Calculated properties

Formula  Space group  Functional  Result
Hf1 Rh1 Sn1  P$\bar{6}$2m, #189  r2SCAN  EFG tensor eigenvalue V$_{zz}$ for Hf -8.10 ×10²¹ V/m²; quadrupole asymmetry parameter for hafnium 0.96; Hf quadrupolar coupling constant C$_Q$ (absolute value) 660 MHz; highest nuclear quadrupole resonance frequency of hafnium 127 MHz; EFG tensor eigenvalue V$_{zz}$ for Sn -5.20 ×10²¹ V/m²; quadrupole asymmetry parameter for tin 0.95
Ba2PrRuO6  Fm-3m  r2SCAN  EFG tensor eigenvalue V$_{zz}$ for Ba 0.161 ×10²¹ V/m²; quadrupole asymmetry parameter for barium 0.00; Ba quadrupolar coupling constant C$_Q$ (absolute value) 0.918 MHz; highest nuclear quadrupole resonance frequency of barium 0.459 MHz; EFG tensor eigenvalue V$_{zz}$ for Ru 0.029 ×10²¹ V/m²; quadrupole asymmetry parameter for ruthenium 0.00
Nb3 Se4  P6$_3$/m, #176  r2SCAN  EFG tensor eigenvalue V$_{zz}$ for Nb -3.98 ×10²¹ V/m²; quadrupole asymmetry parameter for niobium 0.37; Nb quadrupolar coupling constant C$_Q$ (absolute value) 30.8 MHz; highest nuclear quadrupole resonance frequency of niobium 5.08 MHz
Sb3 Ti5  P6$_3$/mcm, #193  r2SCAN  EFG tensor eigenvalue V$_{zz}$ for Sb 8.56 ×10²¹ V/m²; quadrupole asymmetry parameter for antimony 0.68; Sb quadrupolar coupling constant C$_Q$ (absolute value) 112 MHz; highest nuclear quadrupole resonance frequency of antimony 31.4 MHz
Pt2 Sr1 Y1 Zn2  P$\bar{3}$m1, #164  r2SCAN  EFG tensor eigenvalue V$_{zz}$ for Sr -5.68 ×10²¹ V/m²; quadrupole asymmetry parameter for strontium 0.00; Sr quadrupolar coupling constant C$_Q$ (absolute value) 41.9 MHz; highest nuclear quadrupole resonance frequency of strontium 6.98 MHz; EFG tensor eigenvalue V$_{zz}$ for Y -1.49 ×10²¹ V/m²; quadrupole asymmetry parameter for yttrium 0.00
La12 Mg1 Si5  Immm, #71  r2SCAN  EFG tensor eigenvalue V$_{zz}$ for Mg 0.64 ×10²¹ V/m²; quadrupole asymmetry parameter for magnesium 0.07; Mg quadrupolar coupling constant C$_Q$ (absolute value) 3.07 MHz; highest nuclear quadrupole resonance frequency of magnesium 0.921 MHz
Cl2 Cu1 F2 Rb2  I4/mmm, #139  r2SCAN+U  EFG tensor eigenvalue V$_{zz}$ for F 9.68 ×10²¹ V/m²; quadrupole asymmetry parameter for fluorine 0.18
Cs1 F6 Ru1 Zn1  Imma, #74  r2SCAN  EFG tensor eigenvalue V$_{zz}$ for Cs -0.43 ×10²¹ V/m²; quadrupole asymmetry parameter for cesium 0.48; Cs quadrupolar coupling constant C$_Q$ (absolute value) 0.036 MHz; highest nuclear quadrupole resonance frequency of cesium 0.007 MHz; EFG tensor eigenvalue V$_{zz}$ for Zn -4.17 ×10²¹ V/m²; quadrupole asymmetry parameter for zinc 0.14
Hf2RhPt  Cmcm  r2SCAN  EFG tensor eigenvalue V$_{zz}$ for Rh -6.51 ×10²¹ V/m²; quadrupole asymmetry parameter for rhodium 0.66
Mg1 Sc3 Zn1  Cmcm, #63  r2SCAN  EFG tensor eigenvalue V$_{zz}$ for Mg -0.40 ×10²¹ V/m²; quadrupole asymmetry parameter for magnesium 0.05; Mg quadrupolar coupling constant C$_Q$ (absolute value) 1.95 MHz; highest nuclear quadrupole resonance frequency of magnesium 0.583 MHz; EFG tensor eigenvalue V$_{zz}$ for Zn 0.33 ×10²¹ V/m²; quadrupole asymmetry parameter for zinc 0.20
Cs1 F6 O6 Sc3 Se2  P$\bar{3}$m1, #164  r2SCAN  EFG tensor eigenvalue V$_{zz}$ for Cs 4.44 ×10²¹ V/m²; quadrupole asymmetry parameter for cesium 0.00; Cs quadrupolar coupling constant C$_Q$ (absolute value) 0.368 MHz; highest nuclear quadrupole resonance frequency of cesium 0.079 MHz; EFG tensor eigenvalue V$_{zz}$ for Se -34.5 ×10²¹ V/m²; quadrupole asymmetry parameter for selenium 0.00
Cs2GaBSe4  C2  r2SCAN+rVV10  EFG tensor eigenvalue V$_{zz}$ for Ga -2.38 ×10²¹ V/m²; quadrupole asymmetry parameter for gallium 0.39; Ga quadrupolar coupling constant C$_Q$ (absolute value) 9.84 MHz; highest nuclear quadrupole resonance frequency of gallium 5.05 MHz; EFG tensor eigenvalue V$_{zz}$ for B 0.101 ×10²¹ V/m²; quadrupole asymmetry parameter for boron 0.16
CaMg30ZnO32  P4/mmm  r2SCAN  EFG tensor eigenvalue V$_{zz}$ for Ca 0.059 ×10²¹ V/m²; quadrupole asymmetry parameter for calcium 0.00; Ca quadrupolar coupling constant C$_Q$ (absolute value) 0.058 MHz; highest nuclear quadrupole resonance frequency of calcium 0.012 MHz; EFG tensor eigenvalue V$_{zz}$ for Zn 0.94 ×10²¹ V/m²; quadrupole asymmetry parameter for zinc 0.00
Ge2 S3 Sb1 Sc6  C2/m, #12  r2SCAN  EFG tensor eigenvalue V$_{zz}$ for Ge -1.35 ×10²¹ V/m²; quadrupole asymmetry parameter for germanium 0.28; Ge quadrupolar coupling constant C$_Q$ (absolute value) 6.39 MHz; highest nuclear quadrupole resonance frequency of germanium 1.06 MHz; EFG tensor eigenvalue V$_{zz}$ for Sb 1.96 ×10²¹ V/m²; quadrupole asymmetry parameter for antimony 0.69
In1 Rh4 V1 Zn2  P4/mmm, #123  r2SCAN  EFG tensor eigenvalue V$_{zz}$ for V 0.68 ×10²¹ V/m²; quadrupole asymmetry parameter for vanadium 0.00; V quadrupolar coupling constant C$_Q$ (absolute value) 0.858 MHz; highest nuclear quadrupole resonance frequency of vanadium 0.184 MHz; EFG tensor eigenvalue V$_{zz}$ for Rh -4.11 ×10²¹ V/m²; quadrupole asymmetry parameter for rhodium 0.70
Ge1 La1 Pt2 Si1  P4/nmm, #129  r2SCAN  EFG tensor eigenvalue V$_{zz}$ for La 5.84 ×10²¹ V/m²; quadrupole asymmetry parameter for lanthanum 0.00; La quadrupolar coupling constant C$_Q$ (absolute value) 29.1 MHz; highest nuclear quadrupole resonance frequency of lanthanum 6.24 MHz; EFG tensor eigenvalue V$_{zz}$ for Ge -8.08 ×10²¹ V/m²; quadrupole asymmetry parameter for germanium 0.00